Computed values

When the cadmium beryllium sulfide Cd₃BeS₄ [No. 121] is calculated with a thermal average over PBEsol's bands (fitted to HSE06's, with spin-orbit coupling), the hole conductivity effective mass (HSE06 bands) is 0.971 mₑ.

When the tungsten selenide WSe₂ [No. 160] is calculated with a thermal average over PBEsol's bands (fitted to HSE06's), the hole conductivity effective mass (HSE06 bands) is 0.688 mₑ.